PET-OMat-S (machine-learned potential) gives Ba3Bi2S8 [P-3m1] a conventional cell volume of 403.6 Å³ and a number of formula units Z of 1.
PBEsol predicts that ScTa [P4/mmm] has a conventional cell volume (2 atoms) of 38.91 Å³ and a volume per atom of 19.46 Å³.
OFR2 gives CaAlAs [I4/mmm] a conventional cell volume of 252.3 Å³, a number of atoms in the cell of 12 and a volume per atom of 21.02 Å³.
r2SCAN+rVV10 gives ZnCd₂Sn₃O₆ [P4mm] a conventional cell volume (Z = 1) of 198.7 Å³.
r2SCAN predicts that CaRhCu [Pnma] has a conventional cell volume (12 atoms) of 217.7 Å³.
HSE06 gives Lu₂HfO₅ [C2/c] a conventional cell volume of 436.8 Å³ and a number of formula units Z of 4.
r2SCAN+D3(BJ) gives NbReSSe₃ [P3m1] a conventional cell volume of 122.1 Å³, a number of atoms in the cell of 6 and a volume per atom of 20.36 Å³.
PBEsol gives HfMo [Cmmm] a conventional cell volume (4 atoms) of 70.90 Å³ and a volume per atom of 17.72 Å³.